First-principles data

When monoclinic LaU2O7 (P21/m, No. 11) is calculated with r2SCAN+U, the unit cell volume is 272.2 Å³, the number of atoms in the cell is 20 and the volume per atom is 13.61 Å³. When AlIn3N2PAs (Pm) is calculated with HSE06 hybrid DFT, the unit cell volume is 152.8 Å³, the number of atoms in the cell is 8 and the volume per atom is 19.09 Å³. We ran optB88-vdW on trigonal HfZrSnTe6 (P312, No. 149) and found that its unit cell volume is 298.0 Å³, its number of formula units Z is 1 and its volume per atom is 33.11 Å³. We ran PET-OMat-S+D3(BJ) (machine-learned potential) on SbN (C2/m) and found that its unit cell volume (Z = 4) is 238.6 Å³. We ran r2SCAN meta-GGA on orthorhombic SiO2 (Ama2, No. 40) and found that its unit cell volume is 365.6 Å³, its number of atoms in the cell is 24 and its volume per atom is 15.23 Å³. When zinc-blende GaAs is calculated with PW91, the unit cell volume (8 atoms) is 189.8 Å³. We ran optB88-vdW on trigonal TaVMo (P3m1, No. 156) and found that its unit cell volume (3 atoms) is 47.48 Å³. When orthorhombic LaSc5Zn6 (Immm, No. 71) is calculated with r2SCAN meta-GGA, the unit cell volume is 474.7 Å³, the number of atoms in the cell is 24 and the volume per atom is 19.78 Å³. We ran DFT-LDA on tetragonal Co2IrGa2 (P4/mmm, No. 123) and found that its unit cell volume (10 atoms) is 118.7 Å³. When monoclinic Ba3SrCa4Si4 (Pm, No. 6) is calculated with DFT (PBEsol), the unit cell volume is 376.2 Å³ and the number of formula units Z is 1. We ran r2SCAN meta-GGA on monoclinic LiMoO2(PO4) (P21/c, No. 14) and found that its unit cell volume (36 atoms) is 448.9 Å³. When antifluorite Mg2Ge (Fm-3m, No. 225) is calculated with DFT-LDA, the unit cell volume is 253.3 Å³ and the number of atoms in the cell is 12. We ran DFT (PBEsol) on cubic AgBSi4N4 (P-43m, No. 215) and found that its unit cell volume is 278.6 Å³ and its number of formula units Z is 1. We ran HSE06 hybrid DFT on zircon-type ScVO4 and found that its unit cell volume is 279.8 Å³ and its number of atoms in the cell is 24. When orthorhombic SrCaC2O6 (Pmc21, No. 26) is calculated with r2SCAN meta-GGA, the unit cell volume is 247.6 Å³ and the number of formula units Z is 2. When rhombohedral TlCu2InCl6 (R-3, No. 148) is calculated with HSE06 hybrid DFT, the unit cell volume (hexagonal axes, 30 atoms) is 858.3 Å³. We ran HSE06 hybrid DFT on rhombohedral AuGaS2 (R-3m, No. 166) and found that its unit cell volume (hexagonal axes, Z = 3) is 243.6 Å³. When rhombohedral Sm3BiO6 (R-3, No. 148) is calculated with r2SCAN+rVV10, the unit cell volume (hexagonal axes, Z = 6) is 989.4 Å³. We ran DFT (PBEsol) on hexagonal Ti3Ni13 (P-6m2, No. 187) and found that its unit cell volume (16 atoms) is 176.7 Å³. When Cd4S3Se (Pc) is calculated with HSE06 hybrid DFT, the unit cell volume (16 atoms) is 422.2 Å³ and the volume per atom is 26.39 Å³. When BaSrHgPb (F-43m) is calculated with PET-OMAD-S (machine-learned potential), the unit cell volume (Z = 4) is 546.2 Å³. When cubic Mn2RuSn (F-43m, No. 216) is calculated with DFT (PBEsol) (remark: doubtful), the unit cell volume is 223.8 Å³, the number of formula units Z is 4 and the volume per atom is 13.99 Å³. When SC16 AlAs is calculated with DFT (PBEsol), the unit cell volume is 334.1 Å³ and the number of atoms in the cell is 16. When monoclinic CuMgCrTe3 (C2/m, No. 12) is calculated with r2SCAN+rVV10, the unit cell volume is 580.3 Å³ and the number of formula units Z is 4.